Simulation summary

At the r²SCAN level, monoclinic Tb$_{2}$FeSi$_{2}$ (C2/m, #12) shows a shear modulus of 64.8 GPa, a modulus of elasticity of 158 GPa, a Poisson's coefficient ν of 0.22, a density ρ of 7.30 g cm⁻³, a bulk modulus B of 91.8 GPa and a universal anisotropic index of 0.20. According to r²SCAN, orthorhombic HgBeSe$_{2}$ (Pna2$_{1}$, #33) has a shear modulus of 28.9 GPa, a modulus of elasticity of 75.2 GPa, a Poisson's coefficient ν of 0.30, a density ρ of 6.81 g cm⁻³, a bulk modulus B of 62.9 GPa and a universal anisotropic index of 0.23. At the r²SCAN level, Mg3RhPd2 (P-3m1) shows a shear modulus of 61.1 GPa, a modulus of elasticity of 155 GPa, a Poisson's coefficient ν of 0.27, a density ρ of 7.06 g cm⁻³, a bulk modulus B of 114 GPa and a universal anisotropic index of 0.13. According to r2SCAN+rVV10, triclinic (O$_{2}$)RhF$_{6}$ (P$\bar{1}$, #2) has a shear modulus of 8.6 GPa, a modulus of elasticity of 21.8 GPa, a Poisson's coefficient ν of 0.27, a density ρ of 3.45 g cm⁻³ and a bulk modulus B of 15.1 GPa. According to r²SCAN, monoclinic SrAl$_{2}$O$_{4}$ (P2$_{1}$, #4) has a shear modulus of 49 GPa and a modulus of elasticity of 123 GPa. According to r2SCAN+U, NiPd(BO3)2 (R-3) has a shear modulus of 97.1 GPa, a modulus of elasticity of 247 GPa, a Poisson's coefficient ν of 0.27, a density ρ of 5.22 g cm⁻³, a bulk modulus B of 174 GPa and a universal anisotropic index of 0.89. According to r²SCAN, hexagonal Ti$_{4}$AuC$_{2}$P (P$\bar{6}$m2, #187) has a shear modulus of 81.6 GPa, a modulus of elasticity of 213 GPa, a Poisson's coefficient ν of 0.30, a density ρ of 6.95 g cm⁻³, a bulk modulus B of 179 GPa and a universal anisotropic index of 0.04. At the r²SCAN level, monoclinic La$_{3}$Ag$_{4}$Ga$_{2}$ (C2/m, #12) shows a shear modulus of 18.6 GPa, a modulus of elasticity of 50.6 GPa, a Poisson's coefficient ν of 0.36, a density ρ of 7.49 g cm⁻³, a bulk modulus B of 52.8 GPa and a universal anisotropic index of 1.1.